Q: What does r²SCAN+rVV10 give for Cd5Te4Se (P3m1)?
A: The molar heat capacity at constant volume at 50 K is 129 J/(mol K), the molar heat capacity at constant volume at 100 K is 201 J/(mol K), the molar heat capacity at constant volume at 200 K is 235 J/(mol K), the molar heat capacity at constant volume at 298 K is 243 J/(mol K), the molar heat capacity at constant volume at 600 K is 248 J/(mol K) and the molar heat capacity at constant volume at 1000 K is 249 J/(mol K).

Q: What does PET-OMAD-S (machine-learned potential) give for Mg2CdO3 (P-3m1)?
A: The entropy S at T = 298.15 K is 113.52 J/(mol K).

Q: What does r2SCAN meta-GGA give for TiGe2O6 (C2/c)?
A: The molar heat capacity at constant volume at 50 K is 23.4 J/(mol K), the molar heat capacity at constant volume at 100 K is 63.0 J/(mol K), the molar heat capacity at constant volume at 200 K is 123.3 J/(mol K), the molar heat capacity at constant volume at 298 K is 158.4 J/(mol K), the molar heat capacity at constant volume at 600 K is 201.6 J/(mol K) and the molar heat capacity at constant volume at 1000 K is 215.1 J/(mol K).

Task: estimate the r2SCAN meta-GGA result for FeBiSe (Pbca).
Answer: energy above the convex hull 240 meV per atom, cohesive energy 3.19 eV atom⁻¹, N(E_F) 0.53 per eV per atom, Sommerfeld constant without mass enhancement 3.72 mJ/(mol K²), volumetric mass density 8.45 g/cc and energy of formation including the spin-orbit interaction -0.024 eV atom⁻¹